Simulation summary

crystal  symmetry  method  remark  result
Au2HfTe3  C2/m  r²SCAN + SOC  The undoped crystal's own electrons and holes change the coefficient by 10 μV/K or more up to 10¹⁹ per cm³ at 600 K and up to 10²⁰ at 900 K, and the second set's often at heavier doping and lower temperature too. Those values, of which some even have their sign reversed, hang on the gap, and on giving electrons and holes the same relaxation time. r2SCAN usually makes a gap too narrow. HSE06 gives these bands a gap of 0.71 eV  Seebeck coefficient S (undoped, DOS scattering, 300 K) 175 uV/K; Seebeck coefficient S (undoped, DOS scattering, 600 K) 50 uV/K; Seebeck coefficient S (undoped, DOS scattering, 900 K) 6 uV/K
BaRh2B2  I4/mmm  r²SCAN + SOC  The undoped crystal's own electrons and holes change the coefficient by 10 μV/K or more up to 10²¹ per cm³ at 300 K, up to 10²¹ at 600 K and up to 10²¹ at 900 K, and the second set's often at heavier doping and lower temperature too. Those values hang on the overlap, and on giving electrons and holes the same relaxation time. r2SCAN can close a real gap  Seebeck coefficient S (undoped, DOS scattering, 300 K) 5 uV/K; Seebeck coefficient S (undoped, DOS scattering, 600 K) 14 uV/K; Seebeck coefficient S (undoped, DOS scattering, 900 K) 17 uV/K
Ag3InGa2Se6  I-4  HSE06 + SOC  -  Seebeck coefficient S (undoped, DOS scattering, 900 K) -671 uV/K
TbCuPb  P63mc  r²SCAN + SOC  The undoped crystal's own electrons and holes change the coefficient by 10 μV/K or more up to 10²⁰ per cm³ at 300 K, up to 10²⁰ at 600 K and up to 10²¹ at 900 K, and the second set's often at heavier doping and lower temperature too. Those values, of which some even have their sign reversed, hang on the overlap, and on giving electrons and holes the same relaxation time. r2SCAN can close a real gap. In the DFT code and without spin-orbit coupling, HSE06 gives these bands no gap  Seebeck coefficient S (undoped, DOS scattering, 300 K) 9 uV/K; Seebeck coefficient S (undoped, DOS scattering, 600 K) 24 uV/K; Seebeck coefficient S (undoped, DOS scattering, 900 K) 28 uV/K
GeIr2Se5  P2/m  HSE06 + SOC  -  Seebeck coefficient S (undoped, DOS scattering, 900 K) -600 uV/K
Nb2PdS5  C2/m  r²SCAN + SOC  The undoped crystal's own electrons and holes change the coefficient by 10 μV/K or more up to 10²¹ per cm³ at 300 K, up to 10²¹ at 600 K and up to 10²¹ at 900 K, and the second set's often at heavier doping and lower temperature too. Those values, of which some even have their sign reversed, hang on the overlap, and on giving electrons and holes the same relaxation time. r2SCAN can close a real gap. HSE06 gives these bands no gap  Seebeck coefficient S (undoped, DOS scattering, 300 K) -87 uV/K; Seebeck coefficient S (undoped, DOS scattering, 600 K) -58 uV/K; Seebeck coefficient S (undoped, DOS scattering, 900 K) -48 uV/K
marcasite-type FeSe2  Pnnm  r²SCAN + SOC  The undoped crystal's own electrons and holes change the coefficient by 10 μV/K or more up to 10¹⁸ per cm³ at 600 K and up to 10¹⁹ at 900 K, and the second set's often at heavier doping and lower temperature too. Those values hang on the gap, and on giving electrons and holes the same relaxation time. r2SCAN usually makes a gap too narrow  Seebeck coefficient S (undoped, DOS scattering, 600 K) 429 uV/K; Seebeck coefficient S (undoped, DOS scattering, 900 K) 207 uV/K
CuCdAlS3  Cm  r²SCAN + SOC  The undoped crystal's own electrons and holes change the coefficient by 10 μV/K or more up to 10¹⁸ per cm³ at 900 K, and the second set's often at heavier doping and lower temperature too. Those values hang on the gap, and on giving electrons and holes the same relaxation time. r2SCAN usually makes a gap too narrow. HSE06 gives these bands a gap of 1.93 eV  Seebeck coefficient S (undoped, DOS scattering, 600 K) -875 uV/K; Seebeck coefficient S (undoped, DOS scattering, 900 K) -580 uV/K
Ca3Ir(CN)3  P63/m  HSE06 + SOC  -  Seebeck coefficient S (undoped, DOS scattering, 900 K) -794 uV/K
Ba3Sr3As4P2  P-62m  HSE06 + SOC  -  Seebeck coefficient S (undoped, DOS scattering, 600 K) -529 uV/K; Seebeck coefficient S (undoped, DOS scattering, 900 K) -408 uV/K
Ag2HgGeTe2S2  Fmm2  HSE06 + SOC  -  Seebeck coefficient S (undoped, DOS scattering, 300 K) -728 uV/K; Seebeck coefficient S (undoped, DOS scattering, 600 K) -358 uV/K; Seebeck coefficient S (undoped, DOS scattering, 900 K) -231 uV/K
Ba5PtSe4  I4/mmm  r²SCAN + SOC  The undoped crystal's own electrons and holes change the coefficient by 10 μV/K or more up to 10¹⁸ per cm³ at 900 K, and the second set's often at heavier doping and lower temperature too. Those values hang on the gap, and on giving electrons and holes the same relaxation time. r2SCAN usually makes a gap too narrow  Seebeck coefficient S (undoped, DOS scattering, 900 K) -815 uV/K
WTe2 (tungsten ditelluride)  R3m  r²SCAN + SOC  The undoped crystal's own electrons and holes change the coefficient by 10 μV/K or more up to 10¹⁹ per cm³ at 900 K, and the second set's often at heavier doping and lower temperature too. Those values hang on the gap, and on giving electrons and holes the same relaxation time. r2SCAN usually makes a gap too narrow. HSE06 gives these bands a gap of 0.96 eV  Seebeck coefficient S (undoped, DOS scattering, 600 K) 130 uV/K; Seebeck coefficient S (undoped, DOS scattering, 900 K) 98 uV/K
CuIn4SbS8  R3m  r²SCAN + SOC  The undoped crystal's own electrons and holes change the coefficient by 10 μV/K or more up to 10²⁰ per cm³ at 300 K, up to 10²⁰ at 600 K and up to 10²¹ at 900 K, and the second set's often at heavier doping and lower temperature too. Those values, of which some even have their sign reversed, hang on the gap, and on giving electrons and holes the same relaxation time. r2SCAN usually makes a gap too narrow. HSE06 gives these bands a gap of 0.36 eV  Seebeck coefficient S (undoped, DOS scattering, 300 K) -107 uV/K; Seebeck coefficient S (undoped, DOS scattering, 600 K) -91 uV/K; Seebeck coefficient S (undoped, DOS scattering, 900 K) -82 uV/K
Ag2Ga2Se3S  C2  HSE06 + SOC  -  Seebeck coefficient S (undoped, DOS scattering, 900 K) -894 uV/K
Cu2SiO3  Imm2  r²SCAN + SOC  The undoped crystal's own electrons and holes change the coefficient by 10 μV/K or more up to 10¹⁸ per cm³ at 600 K and up to 10¹⁹ at 900 K, and the second set's often at heavier doping and lower temperature too. Those values, of which some even have their sign reversed, hang on the gap, and on giving electrons and holes the same relaxation time. r2SCAN usually makes a gap too narrow. HSE06 gives these bands a gap of 2.34 eV; The holes are so heavy that they may hop rather than move in bands, which the calculation assumes  Seebeck coefficient S (undoped, DOS scattering, 600 K) -765 uV/K; Seebeck coefficient S (undoped, DOS scattering, 900 K) -499 uV/K
ordered BiTe0.5S2.5  Cmcm  HSE06 + SOC  -  Seebeck coefficient S (undoped, DOS scattering, 300 K) -727 uV/K; Seebeck coefficient S (undoped, DOS scattering, 600 K) -502 uV/K; Seebeck coefficient S (undoped, DOS scattering, 900 K) -368 uV/K
Ag2HgGeSeS3  Cm  HSE06 + SOC  -  Seebeck coefficient S (undoped, DOS scattering, 600 K) -847 uV/K; Seebeck coefficient S (undoped, DOS scattering, 900 K) -547 uV/K
AlB2-type zirconium diboride  -  r²SCAN + SOC  The undoped crystal's own electrons and holes change the coefficient by 10 μV/K or more up to 10²¹ per cm³ at 300 K, up to 10²¹ at 600 K and up to 10²¹ at 900 K, and the second set's often at heavier doping and lower temperature too. Those values, of which some even have their sign reversed, hang on the overlap, and on giving electrons and holes the same relaxation time. r2SCAN can close a real gap. HSE06 gives these bands no gap  Seebeck coefficient S (undoped, DOS scattering, 300 K) -1 uV/K; Seebeck coefficient S (undoped, DOS scattering, 600 K) -2 uV/K; Seebeck coefficient S (undoped, DOS scattering, 900 K) -5 uV/K
Pd(AsF6)2  P-1  r²SCAN + SOC  The undoped crystal's own electrons and holes change the coefficient by 10 μV/K or more up to 10¹⁹ per cm³ at 600 K and up to 10²⁰ at 900 K, and the second set's often at heavier doping and lower temperature too. Those values, of which some even have their sign reversed, hang on the gap, and on giving electrons and holes the same relaxation time. r2SCAN usually makes a gap too narrow. HSE06 gives these bands a gap of 2.97 eV; The holes are so heavy that they may hop rather than move in bands, which the calculation assumes  Seebeck coefficient S (undoped, DOS scattering, 600 K) -861 uV/K; Seebeck coefficient S (undoped, DOS scattering, 900 K) -599 uV/K
rocksalt lead selenide  -  HSE06 + SOC  -  Seebeck coefficient S (undoped, DOS scattering, 300 K) -17 uV/K; Seebeck coefficient S (undoped, DOS scattering, 600 K) -20 uV/K; Seebeck coefficient S (undoped, DOS scattering, 900 K) -27 uV/K
Ag3AsO4 (silver arsenate)  C2/c  HSE06 + SOC  -  Seebeck coefficient S (undoped, DOS scattering, 900 K) -736 uV/K
BaAu2SiSe3S  P1  r²SCAN + SOC  The undoped crystal's own electrons and holes change the coefficient by 10 μV/K or more up to 10¹⁸ per cm³ at 900 K, and the second set's often at heavier doping and lower temperature too. Those values hang on the gap, and on giving electrons and holes the same relaxation time. r2SCAN usually makes a gap too narrow. HSE06 gives these bands a gap of 1.41 eV  Seebeck coefficient S (undoped, DOS scattering, 600 K) -549 uV/K; Seebeck coefficient S (undoped, DOS scattering, 900 K) -370 uV/K
K4BeAs2  R-3m  HSE06 + SOC  -  Seebeck coefficient S (undoped, DOS scattering, 900 K) -818 uV/K
anti-K2NiF4-type Ca4Bi2O  -  HSE06 + SOC  -  Seebeck coefficient S (undoped, DOS scattering, 600 K) -168 uV/K; Seebeck coefficient S (undoped, DOS scattering, 900 K) -78 uV/K
Zr2TiNi4Sb4  I-42m  HSE06 + SOC  -  Seebeck coefficient S (undoped, DOS scattering, 600 K) -16 uV/K; Seebeck coefficient S (undoped, DOS scattering, 900 K) -20 uV/K
Ba2BiInO6  Fm-3m  HSE06 + SOC  -  Seebeck coefficient S (undoped, DOS scattering, 600 K) -681 uV/K; Seebeck coefficient S (undoped, DOS scattering, 900 K) -428 uV/K
Mg2AuGaSe4  I-42m  r²SCAN + SOC  The undoped crystal's own electrons and holes change the coefficient by 10 μV/K or more up to 10¹⁸ per cm³ at 900 K, and the second set's often at heavier doping and lower temperature too. Those values hang on the gap, and on giving electrons and holes the same relaxation time. r2SCAN usually makes a gap too narrow. HSE06 gives these bands a gap of 1.85 eV  Seebeck coefficient S (undoped, DOS scattering, 900 K) -649 uV/K
LiGe  I41/a  HSE06 + SOC  -  Seebeck coefficient S (undoped, DOS scattering, 300 K) 24 uV/K; Seebeck coefficient S (undoped, DOS scattering, 600 K) 47 uV/K; Seebeck coefficient S (undoped, DOS scattering, 900 K) 50 uV/K
Zr2Ni2AlSb  I-42d  HSE06 + SOC  -  Seebeck coefficient S (undoped, DOS scattering, 600 K) -598 uV/K; Seebeck coefficient S (undoped, DOS scattering, 900 K) -431 uV/K
HgAsP  P3m1  HSE06 + SOC  -  Seebeck coefficient S (undoped, DOS scattering, 300 K) -912 uV/K; Seebeck coefficient S (undoped, DOS scattering, 600 K) -471 uV/K; Seebeck coefficient S (undoped, DOS scattering, 900 K) -321 uV/K
Zr2NiP2  P63/mmc  r²SCAN + SOC  The undoped crystal's own electrons and holes change the coefficient by 10 μV/K or more up to 10²¹ per cm³ at 300 K, up to 10²¹ at 600 K and up to 10²¹ at 900 K, and the second set's often at heavier doping and lower temperature too. Those values, of which some even have their sign reversed, hang on the overlap, and on giving electrons and holes the same relaxation time. r2SCAN can close a real gap. HSE06 gives these bands no gap  Seebeck coefficient S (undoped, DOS scattering, 600 K) -21 uV/K; Seebeck coefficient S (undoped, DOS scattering, 900 K) -18 uV/K